DFT results

compound & space group & theory & result \\
\hline
LaAgF4 & P-6 & r²SCAN & volume of the unit cell 262.8 Å³; number of formula units Z 3 \\
MgZn$_{3}$Hg$_{2}$S$_{2}$Se$_{4}$ & Cm & GGA-PBEsol & unit cell volume (Z = 2) 572.7 Å³ \\
Ga$_{2}$In$_{2}$Te$_{5}$Se & P1 & PET-OMat-S (machine-learned potential) & unit cell volume 344.2 Å³; number of atoms in the cell 10 \\
Ba3NiIr2O9 & P63/mmc & r²SCAN & unit cell volume (Z = 2) 406.8 Å³ \\
GaAl$_{3}$P$_{2}$NAs & Pm & r2SCAN+D3(BJ) & unit cell volume (Z = 1) 142.9 Å³; volume per atom 17.86 Å³ \\
(PH$_{4}$)(HF$_{2}$) & P$\bar{4}$2$_{1}$m & r2SCAN+D4 & unit cell volume (Z = 2) 146.6 Å³; volume per atom 9.160 Å³ \\
cesium silver tin sulfide Cs$_{2}$Ag$_{2}$SnS$_{4}$ & P4$_{2}$/mcm & r²SCAN & unit cell volume (18 atoms) 548.5 Å³; volume per atom 30.47 Å³ \\
intermetallic V$_{2}$IrPt$_{5}$ & Amm2 & r²SCAN & unit cell volume 233.0 Å³; number of formula units Z 2 \\
CoMoTeO$_{6}$ & P2$_{1}$2$_{1}$2 & r2SCAN+U+rVV10 & unit-cell volume 231.1 Å³; number of formula units Z 2 \\
silver indium gallium selenide Ag$_{5}$InGa$_{24}$Se$_{40}$ & P1 & r2SCAN+rVV10 & unit cell volume 1719 Å³; number of formula units Z 1 \\
ordered Ga$_{0.4}$Sc$_{0.6}$N & R3m & MACE-MPA-0 (machine-learned potential) & volume of the unit cell (hexagonal axes) 406.2 Å³; number of atoms in the cell 30 \\
cesium yttrium selenide CsYSe$_{2}$ & P$\bar{3}$m1 & r²SCAN & unit cell volume 131.8 Å³; number of formula units Z 1; volume per atom 32.95 Å³ \\
Be$_{2}$F$_{3}$I & Cm & rev-vdW-DF2 & conventional cell volume 228.1 Å³; number of atoms in the cell 12 \\
CuInSn$_{2}$SiN$_{4}$ & P$\bar{1}$ & r2SCAN+rVV10 & unit cell volume (Z = 8) 1066 Å³; volume per atom 14.80 Å³ \\
TaCo2B3 & Pnma & r²SCAN & cell volume 212.2 Å³; number of atoms in the cell 24 \\
lanthanum gold cadmium antimonide LaAuCdSb$_{2}$ & P3m1 & rVV10 & unit cell volume (Z = 1) 153.8 Å³; volume per atom 30.77 Å³ \\